DFT results

A strontium–tin defect pair (Sr(Hf)–Sn(Hf)) in monoclinic hafnium(IV) oxide (space group P2₁/c) was studied in HSE06 (remark: the host may rearrange around Sn_Hf–Sr_Hf(0); the host may rearrange around Sr_Hf(0)), where its complex binding energy (> 0 is attractive) for (Sn(Hf)-Sr(Hf))× formed from Sn(Hf)× + Sr(Hf)× equals 0.43 eV. B on Mg's site next to Ga on Mg's site in MgO (space group Fm-3m) was studied in PBE0 (remark: B_Mg–Ga_Mg(-2) has rearranged away from the named sites), where its complex binding energy (> 0 is attractive) for (B(Mg)-Ga(Mg))′′ formed from B(Mg)′ + Ga(Mg)′ equals 1.48 eV. A niobium–lanthanum defect pair (Nb(Zr)–La(Zr)) in monoclinic zirconium(IV) oxide was studied in r2SCAN (remark: the host may rearrange around La_Zr–Nb_Zr(+2); the host may rearrange around La_Zr(+1)), where its complex binding energy (> 0 is attractive) for (La(Zr)-Nb(Zr))•• formed from La(Zr)• + Nb(Zr)• equals -0.03 eV. A hydrogen–fluorine defect pair (Hᵢ–Fᵢ) in cubic diindium trioxide was studied in HSE06 (remark: F_i(+1) can rearrange into a lower defect; F_i can rearrange into a lower defect), where its complex binding energy (> 0 is attractive) for Fermi level at the host's own trapped hole's level equals 0.05 eV.